According to DFT (PBE), Al2Mn3V (space group No. 167) has a unit cell volume (hexagonal axes) of 461.2 Å³ and a number of formula units Z of 6. At the DFT (r2SCAN) level, ThPtTe (space group No. 129) shows a unit-cell volume of 159.2 Å³ and a number of atoms in the cell of 6. According to DFT (r2SCAN), Zr2AsN (space group No. 123) has a cell volume (Z = 1) of 65.97 Å³. According to PET-OMat-S (machine-learned potential), FeTa7 (space group No. 229) has a volume of the unit cell (16 atoms) of 276.8 Å³.